compound, symmetry, functional, bulk modulus −V(∂P/∂V) [GPa]
Mo(O2)F5, Immm, r2SCAN+rVV10, 10.8
NiPd(NH3)4(C2O4)2·4H2O, #23, r2SCAN+U+rVV10, 33.2
La8CoPt2, #12, DFT-r2SCAN, 28.3